Calculated properties

## Ca2TiWO6 (P-1)
r2SCAN+U results
absolute value of the spin moment μS at the W site (SOC included): 0.81 μB

## MnPtS4 (C2/m, no. 12)
r2SCAN+rVV10 results
absolute value of the spin moment μS at the Mn site (SOC included): 3.03 μB